Crystal  Space group  System  Theory  Remark  Result  experiment
Ca2YPaSb4  P2/m  -  r2SCAN+rVV10  -  E_form -1.11 eV/atom  -
Ca2HgCl6  C2/m  -  r2SCAN+rVV10 shifted to the HSE06 gap  -  refractive index at 589 nm in a direction 29° from the a axis 1.80; n(589 nm) at 39° from c 1.84; b-axis refractive index at 589 nm 1.85  -
Cs2HgPbCl6  Fm-3m  -  PBEsol+D3(BJ)  doubtful: it includes the strain energy of another functional's geometry  E_form -1.66 eV/atom  -
VSBr  P2_1/m  -  r2SCAN+rVV10  -  shear modulus of elasticity 25 GPa; E 59 GPa  -
LaPtGe2  Cmcm  -  r²SCAN  -  average QTAIM atomic volume of La 22.2 Å³; average QTAIM atomic volume of Pt 23.3 Å³; average QTAIM atomic volume of Ge 19.6 Å³  -
PbBiNiNbO6  R3  -  r2SCAN+U  -  calculated E_gap 2.74 eV  -
La3Ag9Au2  Immm  -  r²SCAN  -  absorption cross section per particle volume (C_abs/V) for a small sphere immersed in water, 400 to 700 nm 30 μm²/μm³; absorption cross section per particle volume (C_abs/V) for a small sphere immersed in water, 700 to 1350 nm 5.3 μm²/μm³  -
PbSn4S5  R-3m  -1.2% strain applied along the [0001] axis  PBEsol  -  lattice parameter along the a axis 4.100 Å; lattice parameter c 49.41 Å; density 5.835 g cm⁻³; mean distance to the closest neighbouring atom 2.875 Å; shortest Sn nearest-neighbour distance 2.865 Å; distance from tin to the furthest atom in its first coordination sphere 2.874 Å  unstrained PbSn4S5 (montesite): density 5.66 g/cm³ (natural, massive; species status uncertain)
YPt3Si  P4mm  -  r²SCAN  -  bandwidth of hyperbolic dispersion 0.00 eV; average imaginary part of the interband relative permittivity (800–2500 nm) 30  -
PrIr2Si2(201) slab  Pnma  -  r²SCAN  -  surface energy γ 1.53 J m⁻²  -
C30H12F6N2O2S4  P-1  -  r2SCAN+rVV10  -  hole effective mass at 18 degrees from the crystallographic a direction 6.2 m_0; hole eff. mass (22° from [1−1−1]) 35 m_0; hole eff. mass (22° from [01−1]) 45 m_0  -
RbSnCl3  P2_1/m  -  HSE06  -  calculated lowest direct bandgap 3.904 eV  -
Zn2V4O9  P-1  -  HSE06  -  size of the largest magnetic moment inside any vanadium atomic sphere 1.45 μB  -
Ag2HgGeS4  I-42m  Cr on Ge's site, in the growth that favours it most  r2SCAN with HSE06 band edges  -  formation energy (charge +2, Fermi level at VBM) 0.73 eV; formation energy (charge +1, Fermi level at VBM) 0.68 eV; formation energy (charge 0, Fermi level at VBM) 1.08 eV; formation energy (charge -1, Fermi level at VBM) 2.38 eV; formation energy (charge -2, Fermi level at VBM) 4.42 eV  -
ordered Sr0.5Ca0.5As  P-62m  -  r2SCAN + SOC  The undoped crystal's own electrons and holes change the coefficient by 10 μV/K or more up to 10¹⁸ per cm³ at 300 K, up to 10¹⁹ at 600 K and up to 10²⁰ at 900 K, and the second set's often at heavier doping and lower temperature too. Those values, of which some even have their sign reversed, hang on the gap, and on giving electrons and holes the same relaxation time. r2SCAN usually makes a gap too narrow. HSE06 gives these bands a gap of 0.57 eV  a-axis Seebeck coefficient αa (undoped, T = 300 K) 501 μV/K; a-axis Seebeck coefficient αa (undoped, T = 600 K) 323 μV/K; a-axis Seebeck coefficient αa (undoped, T = 900 K) 277 μV/K; undoped c-axis Seebeck coefficient at 300 K -521 μV/K; undoped c-axis Seebeck coefficient at 600 K -347 μV/K; undoped c-axis Seebeck coefficient at 900 K -284 μV/K  -
Sc3NiPt2In3  P-62m  -  r²SCAN  -  D(EF) 0.74 per eV per atom  -
Sr2CaAlSi2  Ibam  -  r²SCAN  -  E_form -0.40 eV/atom  -
monoclinic double perovskite Sr2GdTaO6  -  -  r²SCAN  -  average QTAIM atomic volume of Sr 16.6 Å³; average QTAIM atomic volume of Gd 14.1 Å³; average QTAIM atomic volume of Ta 9.0 Å³; average QTAIM atomic volume of O 14.5 Å³  -
KAlVF6  Imma  -  HSE06  -  calculated minimum direct band gap 3.54 eV  -
Pb2Se3  P-3m1  -  rev-vdW-DF2  -  E_form -0.27 eV/atom  -
CoGa2Cl8  C2/c  -  r2SCAN+U+rVV10  -  Co-site Vzz 8.60 ×10²¹ V/m²; ηQ(Co) 0.26; magnitude of CQ(Co) 87.4 MHz; highest Co NQR frequency 18.6 MHz; Ga-site Vzz -5.00 ×10²¹ V/m²; ηQ(Ga) 0.58  -
TiF  R-3m  +2% biaxial strain in the (0001) plane, other dimensions held  rVV10  -  lowest Γ-point phonon frequency excluding acoustic modes (imaginary reported as negative) 143.9 cm-1  -
Cr2Ru2N  R-3m  -  r²SCAN  -  elastic constant C11 459 GPa; elastic constant C12 109 GPa; elastic constant C13 108 GPa; elastic constant C33 521 GPa; elastic constant C44 143 GPa; elastic constant C14 23.8 GPa  -
ThSc4Mg3  P4/mmm  -  r²SCAN  -  total DOS at the Fermi energy calculated with SOC 1.02 per eV per atom  -